Simulation summary

Compound  Space group  Functional  Remark  Result
Co1 Mn3 Se4  I-42m, tetragonal  r2SCAN+rVV10  -  largest atomic moment 4.21 μB; magnetisation 0.12 T; lead of parallel spins over the best other order -178 meV per magnetic atom
H2 Ir1 La1 Ni1  P-6m2, hexagonal  r2SCAN meta-GGA  -  largest atomic moment 0.76 μB; magnetisation 0.00 T; size of the spin polarisation at Fermi level 0.0 %; lead of parallel spins over the best other order -32 meV per magnetic atom
Ag1 Ba1 Fe1 La1 O5  Pmmm, orthorhombic  r2SCAN+U  -  largest atomic moment 3.66 μB; magnetisation 0.00 T; lead of parallel spins over the best other order -68 meV per magnetic atom
Cu1 La2 O6 Ru1  P-1, triclinic  r2SCAN meta-GGA  -  largest atomic moment 1.13 μB; magnetisation 0.19 T
cubic perovskite KOsO3  -  r2SCAN meta-GGA  -  largest atomic moment 0.98 μB; magnetisation 0.00 T
Fe4 Li2 S7  P1, triclinic  r2SCAN meta-GGA  -  largest atomic moment 3.44 μB; magnetisation 0.00 T; lead of parallel spins over the best other order -481 meV per magnetic atom
TlCoF6  P-1  HSE06 hybrid DFT  -  largest atomic moment 3.19 μB; magnetisation 0.00 T; lead of parallel spins over the best other order -8 meV per magnetic atom
Cs2 F6 Hg1 Rb1  Fm-3m, cubic  r2SCAN meta-GGA  the magnetic order is undecided  largest atomic moment 0.33 μB; magnetisation 0.05 T; lead of parallel spins over the best other order 0.0 meV per magnetic atom